Computed values

Compound	Space group	Functional	Result	experimental value
LiYCu2As2	P-3m1	r2SCAN meta-GGA	E_hull 4 meV per atom; cohesive energy 4.02 eV per atom; electronic DOS g(EF) 0.05 per eV per atom; bare electronic specific heat coefficient γ 0.72 mJ/(mol K²); ρ 6.29 g/cm3	-
Gd3Au4Al2	C2/m	r2SCAN meta-GGA	E_hull 0.0 meV per atom; cohesive energy 4.50 eV per atom; electronic DOS g(EF) 0.51 per eV per atom; bare electronic specific heat coefficient γ 10.89 mJ/(mol K²); ρ 11.21 g/cm3; DFT+SOC formation energy -0.868 eV per atom	-
Ba2PdO2F2	I4/mmm	r2SCAN meta-GGA	E_hull 66 meV per atom; cohesive energy 5.00 eV per atom; electronic DOS g(EF) 0.36 per eV per atom; bare electronic specific heat coefficient γ 5.88 mJ/(mol K²); ρ 6.18 g/cm3	-
InNb2O6	C2/m	r2SCAN meta-GGA	E_hull 109 meV per atom; cohesive energy 6.10 eV per atom; electronic DOS g(EF) 0.35 per eV per atom; bare electronic specific heat coefficient γ 7.29 mJ/(mol K²); ρ 5.41 g/cm3	-
Au5Sn	Cmmm	r2SCAN meta-GGA	E_hull 60 meV per atom; cohesive energy 3.38 eV per atom; electronic DOS g(EF) 0.29 per eV per atom; bare electronic specific heat coefficient γ 4.08 mJ/(mol K²); ρ 16.55 g/cm3; DFT+SOC formation energy 0.024 eV per atom	Au5Sn (ζ', hcp, R32): density 17.08 g/cm³; Au5Sn (ζ′, hcp, R32): formation enthalpy -34.8 kJ/mol, or -0.0601 eV/atom
intermetallic Hf2Rh5Au	Pbam, #55	r2SCAN meta-GGA	E_hull 0.0 meV per atom; cohesive energy 6.19 eV per atom; electronic DOS g(EF) 0.69 per eV per atom; bare electronic specific heat coefficient γ 13.04 mJ/(mol K²); ρ 14.41 g/cm3; DFT+SOC formation energy -0.781 eV per atom	-
CaFe5P3 (calcium iron phosphide)	Cmcm, #63	r2SCAN meta-GGA	E_hull 42 meV per atom; cohesive energy 4.45 eV per atom; electronic DOS g(EF) 0.40 per eV per atom; bare electronic specific heat coefficient γ 8.55 mJ/(mol K²); ρ 5.47 g/cm3	-
Sc6Ni5Rh	Cmmm	r2SCAN meta-GGA	E_hull 8 meV per atom; cohesive energy 4.97 eV per atom; electronic DOS g(EF) 0.63 per eV per atom; bare electronic specific heat coefficient γ 17.9 mJ/(mol K²); ρ 5.84 g/cm3	-
intermetallic PdBi3	Im-3, #204	r2SCAN+rVV10	E_hull 38 meV per atom; cohesive energy 3.15 eV per atom; electronic DOS g(EF) 0.51 per eV per atom; bare electronic specific heat coefficient γ 4.76 mJ/(mol K²); ρ 10.26 g/cm3; DFT+SOC formation energy -0.085 eV per atom	-
La2SbO2	I4/mmm	r2SCAN meta-GGA	E_hull 17 meV per atom; cohesive energy 6.17 eV per atom; electronic DOS g(EF) 0.17 per eV per atom; bare electronic specific heat coefficient γ 2.00 mJ/(mol K²); ρ 6.21 g/cm3; DFT+SOC formation energy -2.959 eV per atom	-
intermetallic La3Ni3Ru	C2/m, #12	r2SCAN meta-GGA	E_hull 75 meV per atom; cohesive energy 4.79 eV per atom; electronic DOS g(EF) 0.76 per eV per atom; bare electronic specific heat coefficient γ 12.60 mJ/(mol K²); ρ 7.53 g/cm3	-
InSb2Te	P4/mmm	r2SCAN+rVV10	E_hull 74 meV per atom; cohesive energy 2.83 eV per atom; electronic DOS g(EF) 0.48 per eV per atom; bare electronic specific heat coefficient γ 4.56 mJ/(mol K²); ρ 6.91 g/cm3; DFT+SOC formation energy -0.141 eV per atom	-
Sr2Pt3ZnAs4	P-4m2	r2SCAN meta-GGA	E_hull 106 meV per atom; cohesive energy 4.18 eV per atom; electronic DOS g(EF) 0.24 per eV per atom; bare electronic specific heat coefficient γ 5.5 mJ/(mol K²); ρ 9.29 g/cm3; DFT+SOC formation energy -0.803 eV per atom	-
Cs2Ag2Cl5	P4/mmm	r2SCAN+rVV10	E_hull 22 meV per atom; cohesive energy 3.04 eV per atom; electronic DOS g(EF) 0.17 per eV per atom; bare electronic specific heat coefficient γ 3.60 mJ/(mol K²); ρ 4.10 g/cm3	-
LaNiPdSnAs	P4/nmm, #129	r2SCAN meta-GGA	E_hull 72 meV per atom; cohesive energy 4.64 eV per atom; electronic DOS g(EF) 0.49 per eV per atom; bare electronic specific heat coefficient γ 5.75 mJ/(mol K²); ρ 8.31 g/cm3; DFT+SOC formation energy -0.875 eV per atom	-
BaPaAs2 (barium protactinium arsenide)	R-3m, #166	r2SCAN+rVV10	E_hull 1 meV per atom; cohesive energy 5.13 eV per atom; electronic DOS g(EF) 0.66 per eV per atom; bare electronic specific heat coefficient γ 6.24 mJ/(mol K²); ρ 7.16 g/cm3; DFT+SOC formation energy -1.343 eV per atom	-